Computed values

Q: What does r2SCAN give for tetragonal lithium cobalt arsenide LiCoAs in P4/nmm, No. 129?
A: The unit cell volume is 84.06 Å³ and the number of atoms in the cell is 6.

Q: What does HSEsol give for tetragonal copper zinc selenide Cu5ZnSe in P4/mmm, No. 123?
A: The unit-cell volume is 94.58 Å³ and the number of atoms in the cell is 7.

Q: What does PBEsol give for hexagonal palladium titanium nitride PdTiN2 in P6_3/mmc, No. 194?
A: The unit-cell volume is 81.35 Å³ and the number of atoms in the cell is 8.

Q: What does PBEsol give for hexagonal intermetallic Ti2Ga in P6_3/mmc, No. 194?
A: The cell volume (6 atoms) is 93.41 Å³.

Q: What does r2SCAN give for Al3Si2O7(OH)3 in P-1?
A: The cell volume (36 atoms) is 308.5 Å³.

Q: What does PET-OMAD-S (machine-learned potential) give for tetragonal scandium niobium arsenide ScNbAs in P4/nmm, No. 129?
A: The conventional cell volume is 107.9 Å³, the number of formula units Z is 2 and the volume per atom is 17.99 Å³.

Q: What does PBEsol give for cubic zinc silicide Zn2Si in Fm-3m, No. 225?
A: The unit-cell volume is 196.7 Å³, the number of atoms in the cell is 12 and the volume per atom is 16.39 Å³.

Task: estimate the PBEsol result for monoclinic ordered Sn0.25Ge0.75Se0.5Te0.5 in Cm, No. 8.
Answer: volume of the conventional unit cell (16 atoms) 402.8 Å³

Q: What does MACE-MPA-0 (machine-learned potential) give for monoclinic Ga5AlN3Sb3 in Pm, No. 6?
A: The unit-cell volume is 272.9 Å³, the number of atoms in the cell is 12 and the volume per atom is 22.74 Å³.

Q: What does N12 give for monoclinic Sn3Pb3S2Te4 in Pm, No. 6?
A: The volume of the unit cell is 369.9 Å³ and the number of atoms in the cell is 12.

Q: What does r2SCAN give for tetragonal intermetallic HfPd6Al in P4/mmm, No. 123?
A: The unit-cell volume is 121.4 Å³ and the number of formula units Z is 1.

Task: estimate the r²SCAN+U result for monoclinic FeO(OH) in Cc, No. 9.
Answer: conventional cell volume (Z = 4) 209.6 Å³

Task: estimate the r2SCAN result for tetragonal intermetallic Y2CoIn in P4/mmm, No. 123.
Answer: cell volume (8 atoms) 185.0 Å³

Q: What does r2SCAN give for hexagonal cesium zirconium fluoride CsZr3F13 in P6_3mc, No. 186?
A: The unit cell volume is 1045 Å³ and the number of atoms in the cell is 68.

Task: estimate the r2SCAN result for AcGaN in P4/nmm.
Answer: unit cell volume (6 atoms) 120.8 Å³

Q: What does PET-OMat-S+D3(BJ) (machine-learned potential) give for orthorhombic RbYOTe in Pmm2, No. 25?
A: The cell volume is 131.8 Å³ and the number of atoms in the cell is 4.

Q: What does r²SCAN+rVV10 give for BaPbI4 in C2/m?
A: The unit cell volume is 561.6 Å³ and the number of atoms in the cell is 12.

Task: estimate the WC result for hexagonal intermetallic MnFe2Pt in P-6m2, No. 187 (remark: doubtful).
Answer: unit cell volume 47.66 Å³ and number of atoms in the cell 4

Q: What does MACE-MPA-0 (machine-learned potential) give for cubic lead hafnium tin oxide Pb2HfSnO6 in Fm-3m, No. 225?
A: The conventional cell volume is 566.3 Å³ and the number of formula units Z is 4.

Task: estimate the HSE06 result for K2BrClF2 in Fmm2.
Answer: volume of the unit cell 575.0 Å³ and number of atoms in the cell 24

Task: estimate the r2SCAN result for rhombohedral intermetallic Sc4Au3In in R-3m, No. 166.
Answer: volume of the conventional unit cell (hexagonal axes) 481.9 Å³ and number of formula units Z 3

Task: estimate the r2SCAN result for ScZrSnN in P-6m2.
Answer: cell volume 136.3 Å³ and number of formula units Z 2

Q: What does LDA give for rock-salt TaC in Fm-3m?
A: The cell volume (Z = 4) is 86.67 Å³.

Task: estimate the MACE-MPA-0 (machine-learned potential) result for tetragonal silver aluminum tin selenide AgAlSnSe4 in I-4, No. 82.
Answer: unit-cell volume (Z = 2) 393.1 Å³ and volume per atom 28.08 Å³